Simulation summary

Crystal & Space group & System & Theory & Remark & Result & observed \\
\hline
Ba1 I1 O2 Sb1 & Cmcm & - & the RPA on formation and cohesion (on r2SCAN's orbitals) & - & RPA cohesive energy 4.22 eV atom⁻¹; RPA-calculated E$_{form}$ -2.10 eV atom⁻¹ & - \\
K$_{2}$Fe(SeO$_{4}$)$_{2}$·2H$_{2}$O & P-1 & - & HSE06 & - & theoretical direct band gap 3.14 eV & - \\
Ba2 Ca2 O1 Sb2 & I4/mmm & - & r2SCAN with spin–orbit coupling & The undoped crystal's own electrons and holes change the coefficient by 10 μV/K or more up to 10¹⁸ per cm³ at 600 K and up to 10¹⁹ at 900 K, and the second set's often at heavier doping and lower temperature too. Those values hang on the gap, and on giving electrons and holes the same relaxation time. r2SCAN usually makes a gap too narrow. HSE06 gives these bands a gap of 0.72 eV & intrinsic a-axis conductivity per unit relaxation time (σ$_{a}$/τ) at T = 300 K 7.5e-05 ×10¹⁸ per Ω m s; intrinsic a-axis conductivity per unit relaxation time (σ$_{a}$/τ) at T = 600 K 0.030 ×10¹⁸ per Ω m s; intrinsic a-axis conductivity per unit relaxation time (σ$_{a}$/τ) at T = 900 K 0.28 ×10¹⁸ per Ω m s; ratio of c-axis electrical conductivity to relaxation time at 300 K without doping 7.3e-06 ×10¹⁸ per Ω m s; ratio of c-axis electrical conductivity to relaxation time at 600 K without doping 0.0029 ×10¹⁸ per Ω m s; ratio of c-axis electrical conductivity to relaxation time at 900 K without doping 0.025 ×10¹⁸ per Ω m s & - \\
Hf2Sn & I4/mmm & +3% biaxial strain in the (001) plane, other dimensions held & MN15-L & - & avg. Fermi velocity v$_{F}$ 3.525 10⁵ m/s & - \\
TiSi$_{2}$(001) (Fddd)/β-PbF$_{2}$(111) Schottky contact & - & - & r2SCAN+rVV10 with HSE06 band edges & this method failed a lab check: a barrier's change between two metals on one substrate & p-type SBH 4.23 eV & - \\
F1 P3 Sr5 & P6$_{3}$/mcm & conduction electrons & r2SCAN with spin–orbit coupling & The undoped crystal's own electrons and holes change the coefficient by 10 μV/K or more up to 10¹⁸ per cm³ at 900 K, and the second set's often at heavier doping and lower temperature too. Those values hang on the gap, and on giving electrons and holes the same relaxation time. r2SCAN usually makes a gap too narrow. HSE06 gives these bands a gap of 1.51 eV & thermoelectric power (TEP) at 900 K with doping of 1e+18 per cubic centimetre -699 uV/K; thermoelectric power (TEP) at 900 K with doping of 1e+19 per cubic centimetre -514 uV/K; thermoelectric power (TEP) at 900 K with doping of 1e+20 per cubic centimetre -316 uV/K; thermoelectric power (TEP) at 900 K with doping of 1e+21 per cubic centimetre -133 uV/K & - \\
V$_{2}$Ga$_{5}$/Si(001) & - & - & r²SCAN & - & energy per unit interface area 1.08 J m⁻² & - \\
Y(NO3)3 & P21/c & - & r2SCAN+rVV10 & - & convex hull distance ΔE$_{hull}$ 0.0 meV/atom; energy of cohesion 4.50 eV atom⁻¹; ρ 2.88 g/cm^3 & - \\
C$_{4}$H$_{10}$INO & P2$_{1}$/c & - & r2SCAN+rVV10 & - & nearest-neighbour H–N distance 1.04 Å; nearest-neighbour C–H distance 1.09 Å; nearest-neighbour C–O distance 1.42 Å; nearest-neighbour H–I distance 2.52 Å & - \\
Ag1 In1 S4 Zn2 & I-4 & - & DD-r2SCANH with spin-orbit coupling & - & theoretical bandgap energy 2.52 eV & Ag0.5In0.5ZnS2 (alloy): optical gap 1.95 eV (solid solution of ZnS and AgInS2) \\
Al1 Ga1 N2 Y6 & Fm-3m & - & r2SCAN+rVV10 & - & average volume per atom 21.3 Å3/atom & - \\
La3MgAlS7 & P63 & Al vacancy & r2SCAN with HSE06 band edges & further charges may be stable & (-1/-3) thermodynamic transition level above the valence band edge 1.61 eV; (-1/-3) thermodynamic transition level below the conduction band edge 1.76 eV & - \\
KNaCuCl3 & Cmcm & - & r²SCAN & - & formation energy -1.63 eV atom⁻¹ & - \\
Ga1 In2 Ni2 O8 Sn1 & Cm & - & r²SCAN & the magnetic order is undecided & magnetic moment 0.26 μ_B/atom & - \\
defect chalcopyrite HgAl$_{2}$Se$_{4}$ & - & antisite Hg on the Al sublattice, 2b lattice site, (x, y, z) = (0, 0, 0.5), growth limit where this defect forms most easily & r2SCAN with HSE06 band edges & further charges may be stable & defect formation energy at mid-gap 0.68 eV & - \\
RuTi2O6 & P312 & +1.5% biaxial strain in the (0001) plane, other dimensions held & PBEsol+DMFT & - & largest long-lived d-shell local moment in the paramagnetic state 1.616 μ_B; instantaneous d-shell moment (maximum over sites) 2.035 μ_B & - \\
Ag1 O7 P2 Pd1 & C2 & - & r²SCAN & - & formation energy -1.58 eV atom⁻¹ & - \\
Ga6Al & P4/nbm & - & r²SCAN & - & Bader volume averaged over Ga sites 19.2 Å3; Bader volume averaged over Al sites 17.7 Å3 & - \\
S2 Sc4 Se1 & R-3m & - & r²SCAN & - & absorptive part of the interband relative permittivity at 3 eV 5.3; absorptive part of the interband relative permittivity at 5 eV 7.4 & - \\
cubic CuBr(110) deposited on tetragonal CuGaS$_{2}$(101) & - & - & r2SCAN+rVV10 & - & separation work 0.713 J m⁻²; shortest nearest-neighbor distance across the interface 2.18 Å; interface dipole Δ 0.184 eV & - \\
(11-2)-oriented P9 Ti8 surface & C2/m & - & r²SCAN & - & surface energy γ 1.37 J m⁻² & - \\
Cu2 Sb1 Y2 & P4/mbm & - & r²SCAN & - & ε$_{1}$ at 633 nm 5.1; optical dielectric constant (imaginary part, 633 nm) 17 & - \\
ScTeSe4 & C2/m & (401) surface & rev-vdW-DF2 & - & surface energy γ 0.21 J m⁻² & - \\
Cl1 In1 O3 Se1 & Pbca & - & r2SCAN+rVV10 & - & electric field gradient (EFG) V$_{zz}$ at chlorine nuclei -11.6 ×10²¹ V/m²; electric field gradient asymmetry η at the chlorine nucleus 0.10; absolute value of the nuclear quadrupole coupling constant of chlorine 22.8 MHz; maximum chlorine nuclear quadrupole resonance (NQR) frequency 11.4 MHz & - \\
B2 TiRu & Pm-3m & under +6.75% shear between [110] and [001] & HSE06 & - & density of states N(E) averaged over approximately E$_{F}$ ± 0.2 eV 0.153 states/eV per atom; avg. Fermi velocity v$_{F}$ 8.551 10⁵ m/s & - \\
K1 O4 Pt2 Rb1 & Amm2 & - & r²SCAN & - & formation energy -1.05 eV atom⁻¹ & - \\
Cu1 Se2 Y1 & P3m1 & for T = 300 K & r²SCAN & - & 50% quantile of the κ$_{L}$-weighted phonon frequency distribution 35 cm-1; 90% quantile of the κ$_{L}$-weighted phonon frequency distribution 72 cm-1 & - \\
BaLa5Ga3 & P21/m & - & r²SCAN & - & theoretical bandgap energy 0.00 eV & - \\
Sr2PdPt4Ge3 & P-4m2 & - & r²SCAN & - & Fermi-level DOS projected onto Sr 4d orbitals (per eV per Sr atom) 0.33; Fermi-level DOS projected onto Pd 4d orbitals (per eV per Pd atom) 0.51; Fermi-level DOS projected onto Pt 5d orbitals (per eV per Pt atom) 0.42; Fermi-level DOS projected onto Ge 4s orbitals (per eV per Ge atom) 0.062; Fermi-level DOS projected onto Ge 4p orbitals (per eV per Ge atom) 0.51 & - \\
C$_{12}$H$_{2}$F$_{8}$N$_{2}$S$_{4}$ & P2$_{1}$/c & - & r2SCAN+rVV10 & - & Bader volume averaged over C sites 8.5 Å3; Bader volume averaged over H sites 3.1 Å3; Bader volume averaged over N sites 12.3 Å3; Bader volume averaged over S sites 25.0 Å3; Bader volume averaged over F sites 14.9 Å3 & - \\
tetragonal Ga$_{2}$AsP(112) [zincblende (110)]/tetragonal InGaP$_{2}$(100) [zincblende (110)], fit 4 & - & - & HSE06 & not checked against measurements & VBO (Ga$_{2}$AsP relative to InGaP$_{2}$) 0.14 eV; CBO (Ga$_{2}$AsP relative to InGaP$_{2}$) 0.11 eV & - \\
Hf1 N1 Ti1 Zr2 & P4/mmm & - & r²SCAN & - & average interband ε₂ between 800 and 2500 nm 30 & - \\